Q: What does HSE06 hybrid DFT give for MgHg₄Se₂Te₃ (space group I4̄m2)?
A: The calculated Eg is 0.46 eV.

Task: estimate the r2SCAN meta-GGA result for sigma-phase Nb₂Pt.
Answer: dNN(Nb–Nb) 2.54 angstrom and dNN(Pt–Pt) 2.72 angstrom

Task: estimate the r2SCAN+rVV10 with HSE06 band edges result for PbI2 on ZrSe3 (remark: this method failed a lab check: barrier for holes).
Answer: valence band discontinuity ΔEv (positive if higher in ZrSe₃) 1.004 eV

Q: What does HSE06 with spin-orbit coupling give for GaGeSe (space group P6₃mc)?
A: The difference between the direct and fundamental band gaps (HSE06+SOC) is 0.00 eV and the spin–orbit lowering of the HSE06 gap Eg is 0.11 eV.

Q: What does HSE06 hybrid DFT give for Li₅Cu₃O₆ (space group P1)?
A: The calculated smallest direct gap is 2.00 eV.

Q: What does r2SCAN meta-GGA give for AuIrSe₄ (space group P2/m)?
A: The compression modulus is 54 GPa.

Q: What does r2SCAN meta-GGA give for SrAl₂Si₂ (space group P3̄m1)?
A: The square root of the per-axis mean-square displacement (MSD) of Sr at 0 K is 0.043 angstrom, the square root of the per-axis mean-square displacement (MSD) of Al at 0 K is 0.054 angstrom and the square root of the per-axis mean-square displacement (MSD) of Si at 0 K is 0.051 angstrom.

Q: What does r2SCAN meta-GGA give for TlSr₂CaCu₂O₇ (space group P4/mmm)?
A: The ε2 at 3 eV excluding the intraband (Drude) term is 3.8 and the ε2 at 5 eV excluding the intraband (Drude) term is 1.7.

Q: What does r2SCAN+U give for CuFeAlO₄ (space group P4₁22) (600 K)?
A: The a-axis phonon thermal conductivity κph is 2.3 W/(m K), the lattice thermal conductivity along the b axis is 2.3 W/(m K) and the κph ∥ c is 2.4 W/(m K).

Q: What does HSE06+SOC give for an AlSb₀.₈₇₅As₀.₁₂₅/GaSb heterostructure, (001) orientation, at the in-plane lattice constant of InAs?
A: The conduction band discontinuity ΔEc (positive if higher in GaSb) is -0.364 eV, the valence band discontinuity ΔEv (positive if higher in AlSb0.875As0.125) is -0.522 eV, the calculated Eg(AlAs₀.₁₂₅Sb₀.₈₇₅) is 1.497 eV and the calculated Eg(GaSb) is 0.610 eV.

Q: What does HSE06 hybrid DFT give for the point defect Cl_Br (next to 3 Sc and 1 Y) in Y₂Sc₂BBr₅ (space group C2/m) (1 out of 15)?
A: The density of states within about 0.4 eV of the Fermi energy is 0.302 states/eV per atom.

Task: estimate the HSE06 hybrid DFT result for KSmP2S6 (space group P21) (remark: 4f levels left out).
Answer: calculated Eg 3.57 eV

Task: estimate the DFT (PBEsol) result for IrIn₂ (space group Fddd) (-1.5% strain applied along the [100] axis).
Answer: mean atomic volume 19.5 A^3/atom

Task: estimate the r2SCAN+SOC result for Hg4Te3Se (space group Pmn21) (remark: The undoped crystal's own electrons and holes change the coefficient by 10 μV/K or more up to 10¹⁹ per cm³ at 300 K, up to 10²⁰ at 600 K and up to 10²⁰ at 900 K, and the second set's often at heavier doping and lower temperature too. Those values, of which some even have their sign reversed, hang on the gap, and on giving electrons and holes the same relaxation time. r2SCAN usually makes a gap too narrow. HSE06 gives these bands no gap).
Answer: Sc (undoped, 300 K) -94 μV K⁻¹, Sc (undoped, 600 K) -84 μV K⁻¹ and Sc (undoped, 900 K) -76 μV K⁻¹

Task: estimate the r2SCAN+rVV10 result for BaCoSb₂ (space group Cmcm).
Answer: N(EF) including spin-orbit coupling 0.49 per eV per atom

Q: What does r2SCAN+U give for Sr7Mn4O15 (space group P21/c) (temperature: 300)?
A: The 4-phonon to total scattering rate ratio τ_4ph⁻¹/τ_tot⁻¹ for heat-carrying modes (phonon BTE, r2SCAN+U, 300 K) is 12.0 % and the mean free path at which the normalized cumulative κph reaches 0.5 at room temperature in r²SCAN+U BTE calculations is 15.3 nm.

Task: estimate the r2SCAN+U+rVV10 result for FeGeF₄ (space group C2/c).
Answer: modulus of rigidity 12.4 GPa, E 32.2 GPa, Poisson ratio (ν) 0.30, density 4.08 g/cm^3, bulk modulus 16.1 GPa and elastic anisotropy index Aᵁ 25

Task: estimate the r2SCAN meta-GGA result for HfTiMoRh (space group P4mm).
Answer: density of states at the Fermi energy 0.78 per eV per atom

Q: What does r2SCAN meta-GGA give for Bi₂MgPtO₆ (space group P2₁/c)?
A: The compression modulus is 103 GPa.

Q: What does HSE06+BSE give for Al₂S₃ (space group Imm2) (with the lattice vectors of Al₂Se₃)?
A: The exciton binding energy (lowest direct state) is 0.485 eV and the RI at 589 nm (incl. excitons) is 2.254.

Q: What does r2SCAN+rVV10 with HSE06 band edges give for the point defect O_Sb in CdAlSbTe (space group R3m)?
A: The (+1/-1) transition level above the valence band is 0.66 eV and the (+1/-1) transition level below the conduction band is 1.12 eV.

Task: estimate the r2SCAN+SOC result for holes in BaBi₂O₄ (space group C2/m).
Answer: 600 K Seebeck coefficient when doped to 1e+18 carriers per cubic centimeter 752 μV K⁻¹, 600 K Seebeck coefficient when doped to 1e+19 carriers per cubic centimeter 554 μV K⁻¹, 600 K Seebeck coefficient when doped to 1e+20 carriers per cubic centimeter 356 μV K⁻¹ and 600 K Seebeck coefficient when doped to 1e+21 carriers per cubic centimeter 160 μV K⁻¹

Task: estimate the MACE-MPA-0 (machine-learned potential) result for ScHfRuNi (space group F4̄3m).
Answer: formation energy per atom -0.60 eV atom⁻¹

Task: estimate the r2SCAN+rVV10 with HSE06 band edges result for Cr on Al's site in AgCd2AlTe4 (space group I-42m).
Answer: unpaired-electron count n_unp at a net charge of +1 2, unpaired-electron count n_unp at a net charge of 0 3 and unpaired-electron count n_unp at a net charge of -1 4

Q: What does HSE06 hybrid DFT give for La2Ir3CuSn4 (space group P-4m2)?
A: The calculated Eg is 0.00 eV.

Q: What does r2SCAN meta-GGA give for CeYSeS (space group R3m)?
A: The mean atomic volume is 24.1 A^3/atom.

Task: estimate the HSE06+SOC result for an In₀.₅Ga₀.₅As₀.₅₆₂₅P₀.₄₃₇₅/In₀.₃₁₂₅Al₀.₀₆₂₅Ga₀.₆₂₅As heterostructure, (001) orientation, at the in-plane lattice constant of InP.
Answer: conduction band discontinuity ΔEc (positive if higher in In₀.₃₁₂₅Al₀.₀₆₂₅Ga₀.₆₂₅As) -0.133 eV, valence band discontinuity ΔEv (positive if higher in In₀.₅Ga₀.₅As₀.₅₆₂₅P₀.₄₃₇₅) -0.138 eV, calculated Eg(In₀.₅Ga₀.₅As₀.₅₆₂₅P₀.₄₃₇₅) 0.983 eV and calculated Eg(In₀.₃₁₂₅Al₀.₀₆₂₅Ga₀.₆₂₅As) 0.711 eV

Task: estimate the DFT-LDA result for TaRuPt₄ (space group F4̄3m) (remark: doubtful: it includes the strain energy of another functional's geometry).
Answer: formation energy per atom 0.03 eV atom⁻¹

Q: What does r2SCAN+rVV10 give for CsKSnI₄ (space group I4mm)?
A: The mean atomic volume is 48.9 A^3/atom.

Q: What does HSEsol give for K₃As₄OBr₂Cl₄F₇ (space group P1)?
A: The calculated Eg is 4.96 eV.

Task: estimate the r2SCAN meta-GGA result for YPdPt₂ (space group P4/mmm).
Answer: Y-site Vzz -1.98 ×10²¹ V/m², quadrupole asymmetry parameter for yttrium 0.00, Pd-site Vzz -7.86 ×10²¹ V/m², quadrupole asymmetry parameter for palladium 0.00, Pd NQCC (absolute value) 125 MHz and highest-frequency Pd NQR line 37.6 MHz

Task: estimate the r2SCAN+rVV10 result for Cs₂TeBr₄Cl₂ (space group I4/mmm).
Answer: effective mass of holes in the a–b plane 0.98 mₑ and c-axis hole effective mass 29 mₑ